Calculated properties

Fm-3m SrCl2 (111) on top of P-3m1 HfS2 (0001), lattice match 2 by r²SCAN+rVV10 with HSE06 band edges → VBO (film − the substrate) -1.27 eV, CBO (film − the substrate) 3.53 eV
tetragonal Cs2ZnAlAs2I [I-4m2] by HSE06 → calculated bandgap energy 1.01 eV
rhombohedral As, 2D sheet, number of layers: 1 by r²SCAN+D3(BJ) → cleavage energy Ecl 0.35 J/m²
monoclinic LaTiO3Br [C2/m] by r²SCAN → principal EFG component Vzz at the La site -14.7 ×10²¹ V/m², La-site field-gradient asymmetry parameter 0.10, size of the La NMR quadrupolar coupling CQ 73.1 MHz, highest nuclear quadrupole resonance frequency of lanthanum 15.7 MHz, principal EFG component Vzz at the Ti site 6.07 ×10²¹ V/m², Ti-site field-gradient asymmetry parameter 0.24
monoclinic Ga4Al3N5AsP [Cm] by r²SCAN → enthalpy of formation -0.64 eV atom⁻¹
trigonal TlCu3S2 [P-3m1] by PBEsol → effective mass of electrons 0.17 m₀
α-CaB4O7 by HSEsol → enthalpy of formation -2.80 eV atom⁻¹ [observed: formation enthalpy = -798.8 kcal/mol (single crystal, 298 K)]
hexagonal YFI2 [P63/mmc] by PET-MAD-S 1.6+D3(BJ) (machine-learned potential) → softest optical mode frequency at q = 0 (negative if unstable) 17.69 cm^-1